{"compound": "AgTi₂C", "space_group": "#194", "method": "r²SCAN", "field gradient Vzz (Ti) [×10²¹ V/m²]": 2.34, "field gradient's asymmetry (Ti)": 0.00, "quadrupole coupling size (Ti) [MHz]": 14.0, "highest NQR line (Ti) [MHz]": 2.99, "field gradient Vzz (Ag) [×10²¹ V/m²]": -6.52, "field gradient's asymmetry (Ag)": 0.00}
{"compound": "FeRb₂Cl₄", "space_group": "#139", "method": "r2SCAN+U+rVV10", "field gradient Vzz (Rb) [×10²¹ V/m²]": -1.00, "field gradient's asymmetry (Rb)": 0.00, "quadrupole coupling size (Rb) [MHz]": 3.23, "highest NQR line (Rb) [MHz]": 1.61, "field gradient Vzz (Fe) [×10²¹ V/m²]": 18.1, "field gradient's asymmetry (Fe)": 0.00}